Computed values

r²SCAN+rVV10 run on La3OsSbSiO2Br (space group P4/nmm, No. 129) finished: cell volume = 387.7 Å³, number of atoms in the cell = 18
PET-OMAD-S (machine-learned potential) run on Pt2RhAuZn2 (space group I4/mmm) finished: cell volume (24 atoms) = 343.8 Å³, volume per atom = 14.32 Å³
DFT (PBE) run on GdY2Fe9 (space group R3m, No. 160) finished: cell volume (hexagonal axes, Z = 3) = 547.6 Å³, volume per atom = 15.21 Å³
r2SCAN meta-GGA run on Sr3Pd5Al6 (space group Pmmn, No. 59) finished: cell volume (Z = 2) = 583.5 Å³
PET-MAD-S 1.6 (machine-learned potential) run on Cs4SnPb3Sb4 (space group P3m1, No. 156) finished: cell volume = 514.0 Å³, number of atoms in the cell = 12
DFT (PBEsol) run on BaCd2AgGe (space group I4mm, No. 107) finished: cell volume = 244.3 Å³, number of atoms in the cell = 10
vdW-DF run on KSnH (space group P2_1/m, No. 11) finished: cell volume (Z = 2) = 178.7 Å³
r2SCAN meta-GGA run on AgAu5S2F4 (space group C2/m, No. 12) finished: cell volume = 408.8 Å³, number of atoms in the cell = 24
DFT (PBEsol) run on Ir5Al7 (space group P3m1, No. 156) finished: cell volume (12 atoms) = 173.9 Å³
r2SCAN meta-GGA run on SrCaBeP2 (space group Cmc2_1, No. 36) finished: cell volume (Z = 4) = 438.3 Å³
PET-MAD-S 1.6 (machine-learned potential) run on SrPt3Al2 (space group P6/mmm, No. 191) finished: cell volume (6 atoms) = 109.9 Å³
HSE06 hybrid DFT run on SrCaAuP (space group F-43m) finished: cell volume = 396.7 Å³, number of formula units Z = 4
r2SCAN meta-GGA run on Sr2NbO4 (space group P4/mmm, No. 123) finished: cell volume (Z = 2) = 206.5 Å³
DFT (PBEsol) run on NbSb2O3 (space group P4/mmm, No. 123) finished: cell volume = 90.51 Å³, number of formula units Z = 1, volume per atom = 15.09 Å³
DFT (PBEsol) run on ZrSi2C3 (space group Pmm2, No. 25) finished: cell volume (12 atoms) = 145.6 Å³, volume per atom = 12.13 Å³
r2SCAN meta-GGA run on CaInAlTe4 (space group P4/nbm, No. 125) finished: cell volume = 474.0 Å³, number of formula units Z = 2
r2SCAN meta-GGA run on Si4C (space group I41/amd) finished: cell volume = 315.2 Å³, number of atoms in the cell = 20
PET-MAD-S 1.6 (machine-learned potential) run on MgPb3S3Se (space group Pmmm, No. 47) finished: cell volume (Z = 1) = 204.0 Å³, volume per atom = 25.50 Å³
HISS+SOC run on ZrV2C (space group Cmcm, No. 63) finished: cell volume = 201.9 Å³, number of formula units Z = 4
MACE-MPA-0 (machine-learned potential) run on PtGe (space group P63/mmc) finished: cell volume = 70.09 Å³, number of atoms in the cell = 4, volume per atom = 17.52 Å³
r2SCAN meta-GGA run on ErPN2 (space group P21/m) finished: cell volume (Z = 2) = 113.1 Å³, volume per atom = 14.14 Å³
vdW-DF-C09 run on SrPb3Po4 (space group Pm-3m, No. 221) finished: cell volume (8 atoms) = 294.2 Å³
SevenNet-l3i5 (machine-learned potential) run on inverse perovskite Ti3InN finished: cell volume (5 atoms) = 74.21 Å³, volume per atom = 14.84 Å³
r2SCAN meta-GGA run on La2Pd6P3 (space group P-62m, No. 189) finished: cell volume (Z = 1) = 199.6 Å³